DFT results

Formula	Symmetry	Functional	Result
Al1 Na3 O12 S3	R3̄	r²SCAN shifted to the HSE06 gap	zero-frequency electronic refractive index 1.55; electronic dielectric constant 2.41; index of refraction n for 589 nm light 1.56; double refraction at long wavelengths 0.010; Δn(589 nm) 0.011; V_d 88
Cs1 O6 Pu1 Te1	Imma	r²SCAN shifted to the HSE06 gap	zero-frequency electronic refractive index 2.02; electronic dielectric constant 4.07; index of refraction n for 589 nm light 2.16; double refraction at long wavelengths 0.175; Δn(589 nm) 0.342; E_onset (direct absorption, α = 1/μm) 2.27 eV
thallium lead cerium sulfide Tl₂PbCeS₄	P2/m	r²SCAN shifted to the HSE06 gap + SOC	zero-frequency electronic refractive index 3.03; electronic dielectric constant 9.16; index of refraction n for 589 nm light 3.29; double refraction at long wavelengths 0.068; Δn(589 nm) 0.144; E_onset (direct absorption, α = 1/μm) 1.11 eV
RbLi2AsSe4	I-42m	r²SCAN+rVV10 shifted to the HSE06 gap	zero-frequency electronic refractive index 2.26; electronic dielectric constant 5.10; index of refraction n for 589 nm light 2.43; double refraction at long wavelengths 0.054; Δn(589 nm) 0.066; E_onset (direct absorption, α = 1/μm) 2.73 eV
Cu1 H1 S1	P2₁	r²SCAN+rVV10 shifted to the HSE06 gap	zero-frequency electronic refractive index 2.33; electronic dielectric constant 5.44; index of refraction n for 589 nm light 2.46; double refraction at long wavelengths 0.252; Δn(589 nm) 0.324; V_d 13
niobium iridium sulfide NbIrS₄	Pmn2₁	r²SCAN+rVV10 shifted to the HSE06 gap	zero-frequency electronic refractive index 3.50; electronic dielectric constant 12.3; index of refraction n for 589 nm light 3.39; double refraction at long wavelengths 1.000; Δn(589 nm) 0.708; E_onset (direct absorption, α = 1/μm) 0.93 eV
Ba2PbB6O12	R-3	r²SCAN shifted to the HSE06 gap + SOC	zero-frequency electronic refractive index 1.72; electronic dielectric constant 2.97; index of refraction n for 589 nm light 1.75; double refraction at long wavelengths 0.075; Δn(589 nm) 0.079; V_d 41
Ag1 O6 Si1 Te1	C2/c	r²SCAN shifted to the HSE06 gap	zero-frequency electronic refractive index 2.33; electronic dielectric constant 5.43; index of refraction n for 589 nm light 3.19; double refraction at long wavelengths 0.368; Δn(589 nm) 1.107; E_onset (direct absorption, α = 1/μm) 2.22 eV